In2CdGeN4 (I-42m, no. 121) | r2SCAN | energy above hull 13 meV/atom | cohesive energy 3.70 eV/atom | density 6.83 g/cm³
Ga2CuAsSe2 (I-4m2, no. 119) | r2SCAN | energy above hull 12 meV/atom | cohesive energy 3.44 eV/atom | density 5.45 g/cm³
PuOCl (P4/nmm) | r2SCAN | energy above hull 0.0 meV/atom | cohesive energy 5.59 eV/atom | density 8.90 g/cm³ [experiment: density 8.82 g/cm³ (tetragonal)]
HgCu3Rb4F12 (Im-3m, no. 229) | r2SCAN+U | energy above hull 28 meV/atom | density 5.40 g/cm³ | formation energy with spin-orbit coupling -2.320 eV/atom
CrFr4Po4 (I-42m, no. 121) | r2SCAN+rVV10 | energy above hull 85 meV/atom | density 6.26 g/cm³ | formation energy with spin-orbit coupling -0.667 eV/atom
GaMnBiO5 (Pbam, no. 55) | r2SCAN+U | energy above hull 0.0 meV/atom | density 7.45 g/cm³ | formation energy with spin-orbit coupling -1.768 eV/atom
AgCaF5 (P-1, no. 2) | r2SCAN | energy above hull 60 meV/atom | cohesive energy 3.79 eV/atom | density 4.04 g/cm³
Li2C5O5·2H2O (C2/c) | r2SCAN+rVV10 | energy above hull 177 meV/atom | cohesive energy 5.05 eV/atom | density 1.83 g/cm³
C14H18MgO6 (P21/c, no. 14) | r2SCAN+rVV10 | energy above hull 167 meV/atom | cohesive energy 4.80 eV/atom | density 1.52 g/cm³
IrBr2Cl (C2/m, no. 12) | r2SCAN+rVV10 | energy above hull 6 meV/atom | cohesive energy 3.48 eV/atom | density 6.43 g/cm³ | formation energy with spin-orbit coupling -0.511 eV/atom
Cu2LuLa3O8 (P4mm, no. 99) | r2SCAN+U | energy above hull 37 meV/atom | density 7.33 g/cm³
NaCuMg2F8 (Cmmm) | r2SCAN | energy above hull 37 meV/atom | cohesive energy 4.24 eV/atom | density 3.50 g/cm³
Na2Ti4O9 (C2/m) | r2SCAN | energy above hull 28 meV/atom | cohesive energy 6.16 eV/atom | density 3.43 g/cm³
PuKCl5 (C2/c, no. 15) | r2SCAN+rVV10 | energy above hull 57 meV/atom | cohesive energy 3.76 eV/atom | density 3.66 g/cm³ | formation energy with spin-orbit coupling -2.183 eV/atom
Th3Cu2S7 (P63, no. 173) | r2SCAN | energy above hull 0.0 meV/atom | cohesive energy 5.68 eV/atom | density 6.90 g/cm³ | formation energy with spin-orbit coupling -1.817 eV/atom
CoBa2F6 (I4/mmm, no. 139) | r2SCAN+U | energy above hull 7 meV/atom | density 5.46 g/cm³